Simulation summary

DFT (r2SCAN) run on BaMgMnBi2 (I-4m2, No. 119) finished: volume = 31.3 Å³ per atom
r2SCAN with spin-orbit coupling run on Na2SnCl6 (R3, No. 146) finished: VB-edge spin splitting Δ_v from r2SCAN = 19 meV, CB-edge spin splitting Δ_c from r2SCAN = 0.000 meV, α_R (CBM, r2SCAN) = 0.00 eV Å, r2SCAN VBM valley splitting = 19 meV
DFT (r2SCAN) run on TaSiC2 (P3m1) finished: electronic density of states near the Fermi level (within about 0.2 eV) = 0.450 states/eV per atom, average band velocity magnitude at E_F = 3.400 10⁵ m/s, direction-averaged ω_p = 3.740 eV, ab-plane unscreened plasma frequency = 3.805 eV, Drude plasma frequency for light polarized along c = 3.606 eV, ρ_0λ averaged over transport directions = 14.52 10⁻¹⁶ Ω m²
DFT (r2SCAN) run on Li2ZnSiS4 (Pmn21, No. 31) finished: volume = 19.3 Å³ per atom
BSE on r2SCAN run on NOF (Pmn21, No. 31) finished: N K-edge linear dichroism = 25.318 Mb, E_CBM − E_peak for the first N K-edge XANES peak (BSE) = 8.1 eV
DFT (r2SCAN) run on Ru2ZrSn (Fm-3m, No. 225) finished: mass density = 10.28 g/cm3, cohesive energy (E_coh) = 6.04 eV atom⁻¹, D(E_F) = 0.021 per eV per atom
r2SCAN+rVV10 run on YAlSe3 (Pnma) finished: E_form = -1.57 eV atom⁻¹
r2SCAN+U run on Ba2FeCrO8 (P21/m, No. 11) finished: E_form = -2.11 eV atom⁻¹